DFT-r2SCAN run on PdPt15Zn4 (No. 123) finished: states at the Fermi level = 0.80 per eV per atom